Calculated properties

- TiWCo6 (space group P4/mmm): EAM (force field) unit cell volume 99.76 Å³, number of atoms in the cell 8
- Ru3 Te5 (space group R-3m): r2SCAN+rVV10 unit cell volume (hexagonal axes, 24 atoms) 555.8 Å³
- Ge3 Si1 (space group I-42d): GFN1-xTB (tight binding) unit cell volume 379.6 Å³, number of formula units Z 4
- MAX-phase V$_2$GaN: DFT-r2SCAN unit cell volume 93.28 Å³, number of atoms in the cell 8
- TaVO5 (space group Pmn21): CHGNet 0.3.0 (machine-learned potential) unit cell volume 188.1 Å³, number of formula units Z 2, volume per atom 13.43 Å³
- Ag2 Ge1 Hg1 O4 (space group C2): DFT-r2SCAN unit cell volume 236.6 Å³, number of formula units Z 2, volume per atom 14.79 Å³
- Ge1 Pd2 (space group P4/nmm): DFT-PBEsol unit cell volume (6 atoms) 90.89 Å³
- Co4 Ge4 V3 (space group Immm): PET-OMat-S (machine-learned potential) unit cell volume (22 atoms) 291.7 Å³
- Heusler TiAlRu$_2$: DFT-PBE unit cell volume 226.1 Å³, number of atoms in the cell 16, volume per atom 14.13 Å³
- TaWMo2Co12 (space group P-6m2): DFT-r2SCAN unit cell volume (16 atoms) 182.6 Å³, volume per atom 11.41 Å³
- B3 Y2 (space group Cmcm): DFT-r2SCAN unit cell volume (Z = 4) 289.4 Å³
- CsTbCdSe3 (space group Cmcm): optB88-vdW unit cell volume 757.4 Å³, number of atoms in the cell 24
- RuRh2Pt (space group I4/mmm): AM05 unit cell volume (8 atoms) 109.3 Å³
- Li1 S2 Sb1 (space group Fd-3m): r2SCAN+rVV10 unit cell volume 1291 Å³, number of atoms in the cell 64
- R8 silicon (space group R-3): PET-OMat-S (machine-learned potential) unit cell volume (hexagonal axes, 24 atoms) 437.9 Å³
- Ge2 La1 Sn2 (space group P-3m1): DFT-PBE unit cell volume (5 atoms) 138.8 Å³
- boron phosphide (BP) (space group P-6m2): rev-vdW-DF2 unit cell volume (4 atoms) 63.80 Å³, volume per atom 15.95 Å³
- Mg1 P5 Pt1 Sc3 (space group R3m): r2SCAN+rVV10 unit cell volume (hexagonal axes, 90 atoms) 1651 Å³
- Al2 Co1 Cu1 (space group P4/mmm): MACE-MPA-0 (machine-learned potential) unit cell volume 49.09 Å³, number of atoms in the cell 4, volume per atom 12.27 Å³
- Al1 Ba2 Ni2 (space group Immm): BEEF-vdW unit cell volume 268.5 Å³, number of atoms in the cell 10, volume per atom 26.85 Å³
- Se8 Zr5 (space group Cm): r2SCAN+D4 unit cell volume 619.3 Å³, number of atoms in the cell 26
- Na9 O7 P1 (space group I4/m): DFT-r2SCAN unit cell volume (Z = 4) 920.7 Å³
- Fe1 Zr2 (space group I4/mcm): DFT-PBEsol unit cell volume (12 atoms) 215.5 Å³, volume per atom 17.96 Å³
- Na2Sr2CS (space group P-6): SevenNet-l3i5+D3(BJ) (machine-learned potential) unit cell volume (18 atoms) 379.4 Å³
- As2 Cs1 K1 O6 (space group P2$_1$): DFT-r2SCAN unit cell volume 390.4 Å³, number of formula units Z 2, volume per atom 19.52 Å³
- As1 Br5 Sr4 (space group C2/m): DFT-PBEsol unit cell volume (20 atoms) 707.9 Å³
- monoclinic HfO2 (space group P21/c): PBE+rVV10L unit cell volume 138.7 Å³, number of formula units Z 4
- Ti2ZrMoC4 (space group C2/m): PET-MAD-S 1.6 (machine-learned potential) unit cell volume (16 atoms) 174.1 Å³, volume per atom 10.88 Å³
- C4H8F4MoN2O4Zn (space group P3121): r2SCAN+rVV10 unit cell volume (Z = 3) 712.8 Å³
- Co1 Fe5 O24 P6 (space group R3): r2SCAN+U unit cell volume (hexagonal axes) 1277 Å³, number of atoms in the cell 108
- Cs1 La1 O1 Te1 (space group R3m): DFT-PBEsol unit cell volume (hexagonal axes) 349.3 Å³, number of formula units Z 3
- Na1 Th3 (space group Pm-3m): DFT-r2SCAN unit cell volume (4 atoms) 127.5 Å³